Calculated properties

Task: estimate the DFT-HSE06 result for Mg5CdS6 (space group C2/m).
Answer: mean distance from the Mg site to its 6 nearest neighbours 2.611 Å